First-principles data

- CdCu2GeSe2S2 in P1: PBEsol+D3 energy of formation -0.40 eV per atom
- Li3DySe3 in R-3: DFT (r2SCAN) energy of formation -1.71 eV per atom
- Ti3GeO8 in C222: hybrid DFT (HSE06) energy of formation -2.81 eV per atom
- ScFeGa5 in P4/mmm: DFT (r2SCAN) energy of formation -0.36 eV per atom
- PdCu5Y2Ba4O14 in Pmmm: r2SCAN+U energy of formation -2.09 eV per atom
- Al2Te3 in I4_1md: DFT (r2SCAN) energy of formation -0.54 eV per atom [measured: Al2Te3 (phase not stated): formation enthalpy -319 kJ/mol]
- Ga2In2Se3S in Fmm2: DFT-PBEsol energy of formation -0.48 eV per atom
- PtSr5C2S2 in Cm: DFT (r2SCAN) energy of formation -1.13 eV per atom
- Ba2GeTe4 in P2_1/m: PET-OMat-S (machine-learned potential) energy of formation -1.04 eV per atom
- BiTl2P2S7 in C2/c: r2SCANh energy of formation -0.48 eV per atom
- K2PaNp2S6 in C2/m: r2SCAN+rVV10 energy of formation -1.92 eV per atom
- BiAu4Ca5 in P4/mmm: DFT (r2SCAN) energy of formation -0.82 eV per atom
- Mo2Ta3 in R-3m: RPA@r2SCAN energy of formation -0.16 eV per atom
- Al4N3P in P3m1: MACE-MPA-0 (machine-learned potential) energy of formation -1.08 eV per atom
- monoclinic As2Te3: r2SCAN+D4 energy of formation 0.00 eV per atom [measured: formation enthalpy -37.7 kJ/mol (monoclinic, 298.15 K)]
- RbKAuSb in Ama2: r2SCAN+rVV10 energy of formation -0.57 eV per atom